First-principles data

DFT-r2SCAN gives Ti3Fe3GaGe2 in P-62m a volume of the unit cell (9 atoms) of 127.3 Å³.
DFT-r2SCAN predicts that Rh₃Zn₂Al intermetallic in P-3m1 has a volume of the unit cell of 79.38 Å³ and a number of formula units Z of 1.
PET-MAD-S 1.6 (machine-learned potential) predicts that the scandium copper selenide ScCuSe₂ in R-3m has a volume of the unit cell (hexagonal axes, Z = 3) of 302.2 Å³.
DFT-r2SCAN gives Ca₂Pd₆Zn₁₁ intermetallic in R-3m a volume of the unit cell (hexagonal axes, 57 atoms) of 908.6 Å³ and a volume per atom of 15.94 Å³.
r²SCAN+rVV10 gives WTe₃O₁₂ in P-1 a volume of the unit cell (Z = 1) of 185.0 Å³.
DFT-r2SCAN gives Co7Ge8NbTe8 in P1 a volume of the unit cell (24 atoms) of 443.8 Å³ and a volume per atom of 18.49 Å³.
DFT-PBEsol predicts that the magnesium zinc sulfide Mg₂Zn₃S₅ in I-4m2 has a volume of the unit cell of 410.1 Å³ and a number of formula units Z of 2.
DFT-PBEsol predicts that Sc2In2Al3N7 in Cm has a volume of the unit cell (Z = 2) of 293.3 Å³.
DFT-PBE gives zinc-blende SiGe in F-43m a volume of the unit cell of 175.6 Å³ and a number of formula units Z of 4.
vdW-DF3-opt2 predicts that HfNb3S6Te2 in P3m1 has a volume of the unit cell (Z = 1) of 259.2 Å³ and a volume per atom of 21.60 Å³.
MACE-MPA-0 (machine-learned potential) gives Ta₂Cr₃Fe intermetallic in R-3m a volume of the unit cell (hexagonal axes) of 246.3 Å³ and a number of formula units Z of 3.
DFT-r2SCAN predicts that Sr₂CaPBi in P4/mmm has a volume of the unit cell (Z = 1) of 180.2 Å³ and a volume per atom of 36.03 Å³.
rev-vdW-DF2 predicts that Li2WO4 in R-3 has a volume of the unit cell (hexagonal axes, 126 atoms) of 1731 Å³ and a volume per atom of 13.74 Å³.
DFT-HSE06 predicts that InGa2AlAs4 in C2 has a volume of the unit cell (16 atoms) of 387.2 Å³.
DFT-r2SCAN predicts that the potassium bismuth protactinium oxide K₂BiPaO₆ in P4/mmm has a volume of the unit cell (10 atoms) of 156.1 Å³ and a volume per atom of 15.61 Å³.
PET-OMat-S (machine-learned potential) predicts that NiAuCd2 in R3m has a volume of the unit cell (hexagonal axes, Z = 3) of 214.7 Å³.